According to rVV10, Ag8Sc2TiZr [I4/mmm, #139] (remark: doubtful: it includes the strain energy of another functional's geometry) has a mixing energy relative to ScTiAg4 and ScZrAg4 in the P4/mmm structure of -1.314 meV/atom.